Cu₂NiSc (I4/mmm) was studied in DFT-r2SCAN, where its optical reflectivity R at 450 nm equals 53 %, its optical reflectivity R at 550 nm equals 53 %, its optical reflectivity R at 633 nm equals 54 % and its optical reflectivity R at 650 nm equals 54 %. Mg5Au2Ga (Pbam) was studied in DFT-r2SCAN, where its optical reflectivity R at 450 nm equals 78 %, its optical reflectivity R at 550 nm equals 79 %, its optical reflectivity R at 633 nm equals 79 % and its optical reflectivity R at 650 nm equals 79 %. Sr2AgZn (Fm-3m) was studied in DFT-r2SCAN, where its optical reflectivity R at 450 nm equals 48 %, its optical reflectivity R at 550 nm equals 35 %, its optical reflectivity R at 633 nm equals 51 % and its optical reflectivity R at 650 nm equals 56 %. Within DFT-r2SCAN, ZrTi2InN (P4/mmm) is found to have an optical reflectivity R at 450 nm of 53 %, an optical reflectivity R at 550 nm of 55 %, an optical reflectivity R at 633 nm of 50 % and an optical reflectivity R at 650 nm of 48 %. Cu₂GaPdSr (Imm2) was studied in DFT-r2SCAN, where its optical reflectivity R at 450 nm equals 54 %, its optical reflectivity R at 550 nm equals 61 %, its optical reflectivity R at 633 nm equals 68 % and its optical reflectivity R at 650 nm equals 68 %. Within DFT-r2SCAN, Ca₂Pd₃Sn₂ (R3m) is found to have an optical reflectivity R at 450 nm of 43 %, an optical reflectivity R at 550 nm of 47 %, an optical reflectivity R at 633 nm of 38 % and an optical reflectivity R at 650 nm of 39 %. Within DFT-r2SCAN, N₄OTi₅ (Immm) is found to have an optical reflectivity R at 450 nm of 55 %, an optical reflectivity R at 550 nm of 74 %, an optical reflectivity R at 633 nm of 83 % and an optical reflectivity R at 650 nm of 84 %. AlB₈Ta₃ (P6/mmm) was studied in DFT-r2SCAN, where its optical reflectivity R at 450 nm equals 50 %, its optical reflectivity R at 550 nm equals 57 %, its optical reflectivity R at 633 nm equals 62 % and its optical reflectivity R at 650 nm equals 62 %.